Simulation summary

compound & symmetry & case & functional & remark & result \\
\hline
La3Ta2N5Se2 & I4/mmm & holes & r²SCAN with spin–orbit coupling & The undoped crystal's own electrons and holes change the coefficient by 10 μV/K or more up to 10¹⁹ per cm³ at 600 K and up to 10²⁰ at 900 K, and the second set's often at heavier doping and lower temperature too. Those values, of which some even have their sign reversed, hang on the gap, and on giving electrons and holes the same relaxation time. r2SCAN usually makes a gap too narrow. HSE06 gives these bands a gap of 0.72 eV & Seebeck coefficient α for a doping density of 1e+18/cm³ at 900 K -82 μV/K; Seebeck coefficient α for a doping density of 1e+19/cm³ at 900 K 69 μV/K; Seebeck coefficient α for a doping density of 1e+20/cm³ at 900 K 231 μV/K; Seebeck coefficient α for a doping density of 1e+21/cm³ at 900 K 123 μV/K \\
rhombohedral barium calcium vanadium oxide BaCa6V4O17 & R-3m, rhombohedral & electrons & r²SCAN with spin–orbit coupling & The electrons are so heavy that they may hop rather than move in bands, which the calculation assumes & Seebeck coefficient α for a doping density of 1e+18/cm³ at 900 K -866 μV/K; Seebeck coefficient α for a doping density of 1e+19/cm³ at 900 K -667 μV/K; Seebeck coefficient α for a doping density of 1e+20/cm³ at 900 K -469 μV/K; Seebeck coefficient α for a doping density of 1e+21/cm³ at 900 K -268 μV/K \\
rhombohedral Sc-Nb-Ni-Sn compound ScNbNi2Sn2 & R3m, rhombohedral & electrons & r²SCAN with spin–orbit coupling & The undoped crystal's own electrons and holes change the coefficient by 10 μV/K or more up to 10¹⁹ per cm³ at 600 K and up to 10²⁰ at 900 K, and the second set's often at heavier doping and lower temperature too. Those values hang on the gap, and on giving electrons and holes the same relaxation time. HSE06 gives these bands a gap of 0.60 eV & Seebeck coefficient α for a doping density of 1e+18/cm³ at 900 K -148 μV/K; Seebeck coefficient α for a doping density of 1e+19/cm³ at 900 K -210 μV/K; Seebeck coefficient α for a doping density of 1e+20/cm³ at 900 K -322 μV/K; Seebeck coefficient α for a doping density of 1e+21/cm³ at 900 K -157 μV/K \\
rhombohedral lanthanum lutetium oxide LaLuO3 & R-3, rhombohedral & electrons & r²SCAN with spin–orbit coupling & - & Seebeck coefficient α for a doping density of 1e+18/cm³ at 900 K -693 μV/K; Seebeck coefficient α for a doping density of 1e+19/cm³ at 900 K -495 μV/K; Seebeck coefficient α for a doping density of 1e+20/cm³ at 900 K -306 μV/K; Seebeck coefficient α for a doping density of 1e+21/cm³ at 900 K -154 μV/K \\
rhombohedral potassium yttrium sulfide KYS2 & R-3m, rhombohedral & holes & HSE06 with spin–orbit coupling & - & Seebeck coefficient α for a doping density of 1e+18/cm³ at 900 K 713 μV/K; Seebeck coefficient α for a doping density of 1e+19/cm³ at 900 K 516 μV/K; Seebeck coefficient α for a doping density of 1e+20/cm³ at 900 K 322 μV/K; Seebeck coefficient α for a doping density of 1e+21/cm³ at 900 K 156 μV/K \\
tetragonal potassium uranium oxide K2UO4 & I4/mmm, tetragonal & electrons & r²SCAN with spin–orbit coupling & The undoped crystal's own electrons and holes change the coefficient by 10 μV/K or more up to 10¹⁸ per cm³ at 900 K, and the second set's often at heavier doping and lower temperature too. Those values hang on the gap, and on giving electrons and holes the same relaxation time. r2SCAN usually makes a gap too narrow. HSE06 gives these bands a gap of 3.20 eV; The electrons are so heavy that they may hop rather than move in bands, which the calculation assumes & Seebeck coefficient α for a doping density of 1e+18/cm³ at 900 K -841 μV/K; Seebeck coefficient α for a doping density of 1e+19/cm³ at 900 K -655 μV/K; Seebeck coefficient α for a doping density of 1e+20/cm³ at 900 K -457 μV/K; Seebeck coefficient α for a doping density of 1e+21/cm³ at 900 K -262 μV/K \\
orthorhombic Cd3Zn2TeSe4 & Imm2, orthorhombic & holes & r²SCAN with spin–orbit coupling & The undoped crystal's own electrons and holes change the coefficient by 10 μV/K or more up to 10¹⁸ per cm³ at 900 K, and the second set's often at heavier doping and lower temperature too. Those values hang on the gap, and on giving electrons and holes the same relaxation time. r2SCAN usually makes a gap too narrow. HSE06 gives these bands a gap of 1.21 eV & Seebeck coefficient α for a doping density of 1e+18/cm³ at 900 K 485 μV/K; Seebeck coefficient α for a doping density of 1e+19/cm³ at 900 K 410 μV/K; Seebeck coefficient α for a doping density of 1e+20/cm³ at 900 K 215 μV/K; Seebeck coefficient α for a doping density of 1e+21/cm³ at 900 K 50 μV/K \\
tetragonal LuBi2O4I & P4/mmm, tetragonal & holes & r²SCAN with spin–orbit coupling & - & Seebeck coefficient α for a doping density of 1e+18/cm³ at 900 K 724 μV/K; Seebeck coefficient α for a doping density of 1e+19/cm³ at 900 K 527 μV/K; Seebeck coefficient α for a doping density of 1e+20/cm³ at 900 K 330 μV/K; Seebeck coefficient α for a doping density of 1e+21/cm³ at 900 K 144 μV/K \\
orthorhombic lanthanum aluminum oxide La3AlO6 & Cmc21, orthorhombic & electrons & HSE06 with spin–orbit coupling & - & Seebeck coefficient α for a doping density of 1e+18/cm³ at 900 K -750 μV/K; Seebeck coefficient α for a doping density of 1e+19/cm³ at 900 K -551 μV/K; Seebeck coefficient α for a doping density of 1e+20/cm³ at 900 K -355 μV/K; Seebeck coefficient α for a doping density of 1e+21/cm³ at 900 K -166 μV/K \\
orthorhombic tin oxide Sn3O4 & Pbam, orthorhombic & electrons & r²SCAN with spin–orbit coupling & - & Seebeck coefficient α for a doping density of 1e+18/cm³ at 900 K -721 μV/K; Seebeck coefficient α for a doping density of 1e+19/cm³ at 900 K -527 μV/K; Seebeck coefficient α for a doping density of 1e+20/cm³ at 900 K -329 μV/K; Seebeck coefficient α for a doping density of 1e+21/cm³ at 900 K -137 μV/K \\
skutterudite IrP3 & Im-3 & holes & HSE06 with spin–orbit coupling & - & Seebeck coefficient α for a doping density of 1e+18/cm³ at 900 K 349 μV/K; Seebeck coefficient α for a doping density of 1e+19/cm³ at 900 K 222 μV/K; Seebeck coefficient α for a doping density of 1e+20/cm³ at 900 K 80 μV/K \\
orthorhombic C8H8Cl2N4Zn & Ccce, orthorhombic & electrons & HSE06 with spin–orbit coupling & - & Seebeck coefficient α for a doping density of 1e+18/cm³ at 900 K -754 μV/K; Seebeck coefficient α for a doping density of 1e+19/cm³ at 900 K -556 μV/K; Seebeck coefficient α for a doping density of 1e+20/cm³ at 900 K -357 μV/K; Seebeck coefficient α for a doping density of 1e+21/cm³ at 900 K -160 μV/K \\